At the DFT-r2SCAN level, LiCaAlF6 (P-31c) (at 300 K) shows a median free path (heat carriers) of 22 nm, a median speed (heat carriers) of 3.4 km/s and a median lifetime (heat carriers) of 4.8 ps. According to r²SCAN+rVV10, CsMnP (P4/nmm) (at 300 K) has a median free path (heat carriers) of 37 nm, a median speed (heat carriers) of 1.7 km/s and a median lifetime (heat carriers) of 17 ps. At the r²SCAN+rVV10 level, KFeSe2 (C2/c) (at 300 K) shows a median free path (heat carriers) of 7.8 nm, a median speed (heat carriers) of 1.6 km/s and a median lifetime (heat carriers) of 4.3 ps. According to r²SCAN+U, trigonal Ba3CrNb2O9 (P-3m1) (at 300 K) has a median free path (heat carriers) of 81 nm, a median speed (heat carriers) of 3.3 km/s and a median lifetime (heat carriers) of 22 ps. According to DFT-r2SCAN, GaAlN2 (Pmc21) (at 600 K) has a median free path (heat carriers) of 200 nm, a median speed (heat carriers) of 4.7 km/s and a median lifetime (heat carriers) of 39 ps. According to DFT-r2SCAN, monoclinic Ca2MoO5 (C2) (at 300 K) has a median free path (heat carriers) of 27 nm, a median speed (heat carriers) of 3.0 km/s and a median lifetime (heat carriers) of 7.9 ps. According to DFT-r2SCAN, tetragonal ordered CdSn0.5Si0.5P2 (I-4) (at 600 K) has a median free path (heat carriers) of 170 nm, a median speed (heat carriers) of 2.6 km/s and a median lifetime (heat carriers) of 54 ps. According to r²SCAN+U, orthorhombic ZnInMoO4 (Imma) (at 600 K) has a median free path (heat carriers) of 76 nm, a median speed (heat carriers) of 2.9 km/s and a median lifetime (heat carriers) of 22 ps. According to r²SCAN+rVV10, rhombohedral HgGaSbTe (R3m) (at 300 K) has a median free path (heat carriers) of 14 nm, a median speed (heat carriers) of 1.6 km/s and a median lifetime (heat carriers) of 8.3 ps. At the DFT-r2SCAN level, orthorhombic TaNi3 (Pmmn) (at 600 K) shows a median free path (heat carriers) of 9.1 nm, a median speed (heat carriers) of 2.4 km/s and a median lifetime (heat carriers) of 3.9 ps. According to r²SCAN+rVV10, trigonal ordered MoSe1.5S0.5 (P3m1) (at 300 K) has a median free path (heat carriers) of 130 nm, a median speed (heat carriers) of 3.0 km/s and a median lifetime (heat carriers) of 32 ps. According to DFT-r2SCAN, orthorhombic NaCdPO4 (Pnma) (at 300 K) has a median free path (heat carriers) of 20 nm, a median speed (heat carriers) of 2.5 km/s and a median lifetime (heat carriers) of 6.6 ps. At the r²SCAN+rVV10 level, orthorhombic CaAl4Te7 (Pmn21) (at 300 K) shows a median free path (heat carriers) of 36 nm, a median speed (heat carriers) of 1.5 km/s and a median lifetime (heat carriers) of 23 ps. According to DFT-r2SCAN, CaCuAs (P63/mmc) (at 300 K) has a median free path (heat carriers) of 24 nm, a median speed (heat carriers) of 2.7 km/s and a median lifetime (heat carriers) of 7.6 ps. According to DFT-r2SCAN, rhombohedral ScCrN2 (R-3m) (at 300 K) has a median free path (heat carriers) of 95 nm, a median speed (heat carriers) of 5.2 km/s and a median lifetime (heat carriers) of 16 ps. According to r²SCAN+rVV10, monoclinic PtGeO4 (C2/m) (at 300 K) has a median free path (heat carriers) of 120 nm, a median speed (heat carriers) of 4.1 km/s and a median lifetime (heat carriers) of 30 ps.